r2SCAN meta-GGA predicts that the (010) surface plane of V2WO8 in No. 8 (V2WO8 termination above V2WO8) has a shift of the outer V atoms toward the vacuum, relative to the slab midplane of -0.20 Å and a shift of the outer W atoms toward the vacuum, relative to the slab midplane of -0.01 Å.